DFT results

P63/mmc La(0001) on I4/mmm MoSi2(001)
functional: r²SCAN+rVV10
work of separation (WoS): 3.35 J/m²
shortest nearest-neighbour distance across the interface: 2.92 Å
Φ(La) − Φ(MoSi2): -1.21 eV

Ni3 Rh3 Ti2 (space group Pmmm, orthorhombic)
functional: r2SCAN meta-GGA
d ln μ/d ln V of the magnetic moment μ: 2.05
hydrostatic bulk modulus: 223 GPa

cubic BAs (space group F-43m, cubic)
functional: r²SCAN+SOC
intrinsic electrical conductivity divided by the relaxation time at 900 K: 0.0042 ×10¹⁸ per Ω m s

Co1 La4 Li1 O8 (space group Cmmm, orthorhombic)
functional: r²SCAN+U
nearest-neighbour Co–O distance: 1.84 Å
nearest-neighbour Li–O distance: 1.91 Å
nearest-neighbour La–O distance: 2.36 Å

Nb1 P1 S1 (space group Immm, orthorhombic)
functional: r2SCAN meta-GGA
shear modulus: 84 GPa
elastic modulus (E): 213 GPa

Bi1 La2 Pd4 Sb3 (space group P-4m2, tetragonal)
functional: r2SCAN meta-GGA
DOS within ~0.4 eV of E_F: 0.404 states/eV per atom

GaAlP2 (space group C2/m)
functional: r²SCAN+D3(BJ)
lowest optical phonon frequency at Γ (imaginary shown as negative): 78.69 cm^-1

C12H16Br2CuN8 (space group C2/c, monoclinic)
functional: r²SCAN+rVV10
depth of the opposite-spin VBM below the overall VBM: 0.42 eV
spin splitting between the conduction band edges: 2.18 eV